Calculations on Br5In2Tl3 (space group C2/m) with HSE yield a computed band-gap energy of 2.11 eV.

With r²SCAN, we obtain for Mn3Si2V3 (space group R32) a magnitude of the Mn quadrupole coupling constant of 11.0 MHz, a highest zero-field quadrupole resonance frequency of the Mn nuclei of 3.28 MHz, a Vzz(Si) of 0.13 ×10²¹ V/m² and an asymmetry parameter η of the Si EFG tensor of 0.00.

With r²SCAN+rVV10, we obtain for I4/mcm Hf2Ge(101) on P-3m1 PtSe2(0001) an interface separation energy of 1.70 J m-2, a shortest interatomic distance across the interface of 2.56 Å and a ΔΦ (Hf2Ge relative to PtSe2) of -1.34 eV.

With r²SCAN+rVV10, we obtain for InGeTe (space group R-3m) a Vzz(In) of -12.6 ×10²¹ V/m², an asymmetry parameter η of the In EFG tensor of 0.00, a magnitude of the In quadrupole coupling constant of 236 MHz, a highest zero-field quadrupole resonance frequency of the In nuclei of 39.4 MHz, a Vzz(Ge) of -3.64 ×10²¹ V/m² and an asymmetry parameter η of the Ge EFG tensor of 0.00.

Calculations on Al2Ba3Sn4 (space group C2/m) with r²SCAN yield an E_f of -0.62 eV/atom.

With r²SCAN+rVV10, we obtain for Bi2MnRhSb (space group Cmmm) a sliding barrier ΔE_slide of 4.88 meV Å⁻² and an energy barrier for interlayer sliding at the more resistant gap if two exist of 4.88 meV Å⁻².

With r²SCAN, we obtain for CdO8PbTl4 (space group R3m) a R(450 nm) of 18 %, a R(550 nm) of 10 %, a R(633 nm) of 6 % and a R(650 nm) of 6 %.

Calculations on CB electrons in BiLaO4 (space group I4_1/a) with HSE06 with spin–orbit coupling yield a peak relaxation-time-normalized power factor at room temperature of 2.8 ×10¹⁰ W/(m K² s), a peak relaxation-time-normalized power factor at 600 K of 7.5 ×10¹⁰ W/(m K² s) and a peak relaxation-time-normalized power factor at 900 K of 13 ×10¹⁰ W/(m K² s).

With GGA-PBEsol, we obtain for GaIn6Sb7 (space group R3m) an incompressibility of 44 GPa.

With HSE, we obtain for Au at an interstitial site in melt-quenched amorphous N40O20Si40 (averaged over sites) (remark: this method failed its lab check in oxides; a learned potential made the glass) a Hubbard correlation energy U_eff of the center with charge 0 of -0.24 eV.

With r²SCAN+rVV10, we obtain for Rb2CuTaTe4 (space group Fddd) a Vzz(Te) of 13.1 ×10²¹ V/m² and an asymmetry parameter η of the Te EFG tensor of 0.34.

Calculations on AgAsNi2O6 (space group R3) with r²SCAN+U yield an effective mass of electrons in the (001) plane of 6.7 m_e and an electron effective mass along the c axis of 26 m_e.

Calculations on GeLaPd (space group I4_1md) with r²SCAN yield a min. optical phonon freq. at Γ (imag. as negative) of 62.80 cm-1.

Calculations on BeCl5KSn (space group C2/c) with r²SCAN+rVV10 yield a nearest-neighbour bond length d(Be–Cl) of 2.03 Å, a nearest-neighbour bond length d(Sn–Cl) of 2.69 Å and a nearest-neighbour bond length d(K–Cl) of 2.98 Å.

Calculations on the Ac(100) (Fm-3m)/SrSe(100) (Fm-3m) interface with r²SCAN+rVV10 yield a shortest interatomic distance across the interface of 3.32 Å and a dipole-induced potential shift at the interface of 0.519 eV.

Calculations on Pb2SeTe2Zn (space group I-4m2) with HSE yield an E_f of -0.37 eV/atom.

Calculations on Ca2Mg2AsS2Cl (space group Imm2) with vdW-DF3-opt1 yield a directionally averaged hole effective mass (harmonic mean) of 0.537 m_e.

With HSE, we obtain for BaK2Np2S7 (space group I4/mmm) a computed direct gap Eg^dir of 1.17 eV.

Calculations on GaIrO5Sr (space group C2/c) with r²SCAN yield a mean force-constant self-term for Sr of 127 N/m, a mean force-constant self-term for Ga of 335 N/m, a mean force-constant self-term for Ir of 658 N/m and a mean force-constant self-term for O of 229 N/m.

With HSE06 with spin–orbit coupling, we obtain for AlS4Ta (space group P2/m) a ratio of electrical conductivity to relaxation time along the highest-conductivity axis at room temperature without doping of 8e-05 ×10¹⁸ per Ω m s, a ratio of electrical conductivity to relaxation time along the highest-conductivity axis at 600 K without doping of 0.069 ×10¹⁸ per Ω m s, a ratio of electrical conductivity to relaxation time along the highest-conductivity axis at 900 K without doping of 0.89 ×10¹⁸ per Ω m s, an undoped conductivity-to-relaxation-time ratio in the second most conductive principal direction at room temperature of 4.8e-05 ×10¹⁸ per Ω m s, an undoped conductivity-to-relaxation-time ratio in the second most conductive principal direction at 600 K of 0.030 ×10¹⁸ per Ω m s and an undoped conductivity-to-relaxation-time ratio in the second most conductive principal direction at 900 K of 0.31 ×10¹⁸ per Ω m s.

Calculations on HfV4B2 (space group Cmmm) with r²SCAN yield a Hf-5d N(EF) per eV per Hf atom of 0.24, a V-3d N(EF) per eV per V atom of 0.71 and a B-2p N(EF) per eV per B atom of 0.078.

Calculations on Fe4MnSi2V (space group R-3m) with r²SCAN yield a magnitude of the Mn quadrupole coupling constant of 5.83 MHz, a highest zero-field quadrupole resonance frequency of the Mn nuclei of 1.75 MHz, a Vzz(Si) of 0.38 ×10²¹ V/m² and an asymmetry parameter η of the Si EFG tensor of 0.00.

With r²SCAN, we obtain for Al3MnNi4 (space group R-3m) (remark: metallic, and in good metals electrons carry most of the heat) a ratio of bulk to shear moduli (K/G) of 2.80, a longitudinal sound velocity vL of 6.22 km s⁻¹, a S-wave velocity VS of 3.06 km s⁻¹, an average elastic wave velocity vm of 3.44 km s⁻¹, a TD of 449 K and a κph,min of 1.3 W/mK.

With GFN1-xTB (tight binding), we obtain for C2Ge5Si5 (space group Cm) a density of states within about 0.4 eV of the Fermi energy of 0.165 states/eV per atom.